r2SCANh run on Pt7Sn8TcS8 in P1 finished: mean atomic volume = 19.5 Å³/atom
DFT-r2SCAN run on Cu2ZnSnTe3Se in Cm finished: modulus of elasticity in shear = 25 GPa, Young's modulus (Y) = 64 GPa
DFT-r2SCAN run on platinum aluminum oxide (PtAlO4) in I41md finished: E_f = -1.68 eV/atom
DFT-r2SCAN run on CoCrN2 in R3m finished: volume-normalised absorption cross-section of a small spherical particle in water over 400–700 nm = 17 μm²/μm³, volume-normalised absorption cross-section of a small spherical particle in water over 700–1350 nm = 4.8 μm²/μm³
r2SCAN+U run on Ni(VO)2(PO4)2 in P21/c, temp. 600 K finished: phonon frequency below which 50% of the heat is carried for a grain size of 100 nm = 81 cm^-1, phonon frequency below which 90% of the heat is carried for a grain size of 100 nm = 449 cm^-1
DFT-r2SCAN run on K2PaSi3O9 in P63/m finished: K 3p electron count per atom (filled states) = 6.0, centre of gravity of the occupied K 3p states with respect to the top of the valence band = -15.69 eV, Pa 6d electron count per atom (filled states) = 1.4, centre of gravity of the occupied Pa 6d states with respect to the top of the valence band = -6.91 eV, Pa 5f electron count per atom (filled states) = 1.8, centre of gravity of the occupied Pa 5f states with respect to the top of the valence band = -2.29 eV
DFT-r2SCAN run on Au-In compound AuIn2 in Fm-3m, ε_[111] = -0.75%, uniaxial finished: mean density of states in a window of roughly ±0.2 eV centred on EF = 0.331 states/eV per atom, average vF = 12.07 10⁵ m/s, strain energy = 0.064 meV atom⁻¹, applied uniaxial stress (σ > 0 for tension) = -0.285 GPa
DFT-r2SCAN run on lanthanum iridium copper antimonide (La2Ir3CuSb4) in P-4m2 finished: wavelength of the dip in reflectivity = 560 nm, reflectivity at the bottom of the spectral dip = 38 %
DFT-r2SCAN run on Ag(BF4)F in P4/n finished: average Bader charge of Ag = 1.36 e, average Bader charge of B = 2.52 e, average Bader charge of F = -0.78 e
r2SCAN with spin–orbit coupling run on Te2SO7 in Pmn21, electrons as charge carriers finished: Seebeck coefficient at 900 K and a carrier concentration of 1e+18 cm⁻³ = -764 μV K⁻¹, Seebeck coefficient at 900 K and a carrier concentration of 1e+19 cm⁻³ = -566 μV K⁻¹, Seebeck coefficient at 900 K and a carrier concentration of 1e+20 cm⁻³ = -368 μV K⁻¹, Seebeck coefficient at 900 K and a carrier concentration of 1e+21 cm⁻³ = -177 μV K⁻¹
DFT-r2SCAN run on lithium tantalum bismuth oxide (Li2TaBiO6) in R3, hafnium on the tantalum site, on 1 of 7 sublattice sites finished: total magnetization of the cell = 1 Bohr magnetons, maximum site-projected spin moment = 0.053 Bohr magnetons
DFT-r2SCAN run on (100) NaMoSbO5 surface in P21/c, Sb termination above O finished: directionally averaged tensile surface stress = 0.1 N/m
r2SCAN+U run on cobalt chromium oxide (CoCrO4) in I41md finished: average Bader charge of Co = 1.64 e, average Bader charge of Cr = 2.13 e, average Bader charge of O = -0.94 e
DFT-r2SCAN run on RhSbO4 in Pnc2 finished: mean atomic volume = 11.0 Å³/atom
r2SCAN+rVV10 run on a-Si35Te65 (at.%) (remark: a learned potential made the glass) finished: electronic dielectric constant = 8.82, relative permittivity εr (static) = 12.1
DFT-r2SCAN run on titanium zinc gallium nitride (Ti4ZnGaN2) in P-6m2 finished: mean atomic volume = 12.9 Å³/atom
DFT-r2SCAN run on Heusler Ru2VGa finished: free-carrier plasma frequency = 2.1 eV, Fermi velocity vF (rms) = 0.42 ×10⁶ m/s, Fermi-level density of states g(EF) summed over spin = 0.13 per eV per atom, electron-phonon coupling strength = 0.10, transport electron-phonon coupling constant = 0.10, median phonon energy weighted by α_tr²F(ω)/ω = 22 meV
DFT-HSE06 run on strontium calcium cadmium selenide (SrCa4CdSe6) in C2/m finished: theoretical min. direct gap = 2.916 eV
r2SCAN with HSE06 band edges run on α-P3N5 in C2/c, interstitial copper atom finished: unpaired electron number in the q = +2 state = 1, unpaired electron number in the q = +1 state = 0.00, unpaired electron number in the q = -1 state = 0.00
DFT-r2SCAN run on Cu-Ag-Al compound Cu2AgAl2 in P4/mbm finished: hyperbolic bandwidth = 0.00 eV, avg. Im ε_inter for λ from 800 to 2500 nm = 47
DFT-r2SCAN run on holmium scandium sulfide (HoScS3) in Pnma finished: mean atomic volume = 21.1 Å³/atom
r2SCAN with HSE06 band edges run on Ba2YTaO6 in I4/m, K on Ba's site finished: spectral width of the emission at room temperature (e⁻ capture, initial q = 0) = 0.70 eV
r2SCAN+U+rVV10 run on NaMnGe2Cl8 in P-1 finished: effective mass of electrons in the layer plane = 16 m₀, conduction-band density-of-states effective mass = 11 m₀, Nc at room temperature = 9.1e+20 cm^-3, CB1–CB2 separation within the CBM spin channel = 2.54 eV, mh = 2.3 m₀, in-plane hole effective mass m*h,∥ = 4.8 m₀
OFR2 run on strontium oxide (SrO4) in C2/c, +3.6% shear deformation between [100] and [010] finished: mean density of states in a window of roughly ±0.2 eV centred on EF = 1.044 states/eV per atom, strain energy = 0.945 meV atom⁻¹, shear stress = 0.737 GPa